Computed values

We ran DFT (r2SCAN) on Rh₃IrAl₄ in Pmmm and found that its real part of the dielectric function at 633 nm is 1.4 and its imaginary permittivity ε″ at 633 nm is 14.

When HfZrTi in P6₃/mmc is calculated with DFT (r2SCAN), the real part of the dielectric function at 633 nm is 2.8 and the imaginary permittivity ε″ at 633 nm is 25.

When Nb₄NiSi in P4/mcc is calculated with DFT (r2SCAN), the real part of the dielectric function at 633 nm is 1.2 and the imaginary permittivity ε″ at 633 nm is 29.

We ran DFT (r2SCAN) on HgMo₆S₈ in R-3 and found that its real part of the dielectric function at 633 nm is 15 and its imaginary permittivity ε″ at 633 nm is 17.

We ran DFT (r2SCAN) on Ca₃Au₄Sn in R-3m and found that its real part of the dielectric function at 633 nm is -11 and its imaginary permittivity ε″ at 633 nm is 22.

We ran DFT (r2SCAN) on TaNiPd in Cmcm and found that its real part of the dielectric function at 633 nm is 9.0 and its imaginary permittivity ε″ at 633 nm is 23.

We ran DFT (r2SCAN) on Cu7Sn in Fm-3m and found that its real part of the dielectric function at 633 nm is -13 and its imaginary permittivity ε″ at 633 nm is 9.1.

When Ca₃La₃Ni₄ in Amm2 is calculated with DFT (r2SCAN), the real part of the dielectric function at 633 nm is -4.6 and the imaginary permittivity ε″ at 633 nm is 19.